Simulation summary

trigonal AlB₂P₃ (P3m1) / DFT-PBEsol / unit cell volume (Z = 1) 85.30 Å³ / volume per atom 14.22 Å³
trigonal Mg₂NCl (P3m1) / DFT-r2SCAN / unit cell volume 171.1 Å³ / number of atoms in the cell 12 / volume per atom 14.26 Å³
monoclinic Y₂Al₃B₃N₈ (Pm) / DFT-r2SCAN / unit cell volume 164.0 Å³ / number of formula units Z 1
monoclinic K₃Pr₂AcS₆ (C2/m) / r2SCAN+rVV10 / conventional cell volume 692.4 Å³ / number of atoms in the cell 24 / volume per atom 28.85 Å³
monoclinic CaAlSiN₃ (Cc) / vdW-DF-cx / unit cell volume (Z = 4) 282.0 Å³
Ti2Nb3Ru5 (P4/mmm) / PET-MAD-S 1.6 (machine-learned potential) / conventional cell volume 154.5 Å³ / number of atoms in the cell 10
monoclinic Tl₂Hg₃Se₄ (C2/c) / vdW-DF3-opt2 / unit-cell volume (36 atoms) 1009 Å³ / volume per atom 28.03 Å³
cubic PtPdCo₄ (F4̄3m) / DFT-PBEsol / unit cell volume 289.4 Å³ / number of formula units Z 4 / volume per atom 12.06 Å³
tetragonal Ta₂AuMg (P4/mmm) / DFT-HSE06 / unit cell volume (4 atoms) 72.05 Å³
orthorhombic Li₈Ni₂Rh₅B₄ (Amm2) / DFT-r2SCAN / unit cell volume (Z = 2) 432.1 Å³
monoclinic Ba₆Se₃Te₂S (C2/m) / DFT-HSE06 / cell volume (Z = 2) 919.0 Å³
monoclinic LiZr₂S₄ (C2/m) / DFT-PBE / cell volume (14 atoms) 291.0 Å³ / volume per atom 20.79 Å³
trigonal Mg₈SSe₇ (P3m1) / DFT-r2SCAN / volume of the unit cell (16 atoms) 411.4 Å³ / volume per atom 25.71 Å³
trigonal CsTlThCl₆ (P3̄1c) / r2SCAN+rVV10 / unit cell volume 638.3 Å³ / number of formula units Z 2 / volume per atom 35.46 Å³
tetragonal BaHgGa₂Al (I4̄m2) / DFT (LDA) / unit-cell volume (10 atoms) 223.2 Å³
triclinic Ag₃ZrNbS₅ (P1) / r2SCAN+rVV10 / unit cell volume (Z = 4) 797.2 Å³ / volume per atom 19.93 Å³
triclinic Pb₅TeSe₄ (P1̄) / PET-OMAD-S (machine-learned potential) / unit-cell volume (10 atoms) 293.9 Å³
tetragonal KRbRuO₂Cl₄ (I4̄m2) / DFT-r2SCAN / unit cell volume (Z = 2) 447.3 Å³ / volume per atom 24.85 Å³
tetragonal MoRu₈ (I4/mmm) / PET-MAD-S 1.6 (machine-learned potential) / unit cell volume 248.6 Å³ / number of formula units Z 2
orthorhombic HfTaTi₂Si₄ (Pmmm) / DFT-PBEsol / volume of the unit cell 121.7 Å³ / number of atoms in the cell 8
orthorhombic Mg₂Zn₂SiN₄ (Pca2₁) / DFT-r2SCAN / unit cell volume (72 atoms) 848.2 Å³ / volume per atom 11.78 Å³
triclinic (NO₂)₈Pt(AsF₆)₇F₆ (P1̄) / r2SCAN+rVV10 / cell volume V (Z = 1) 964.8 Å³
L21 TiFe₂Sn / MACE-MPA-0 (machine-learned potential) / volume of the conventional unit cell 220.1 Å³ / number of atoms in the cell 16 / volume per atom 13.76 Å³
monoclinic Hf₃Nb₂Cr₃N₈ (Pm) / DFT-PBEsol / cell volume V (16 atoms) 161.9 Å³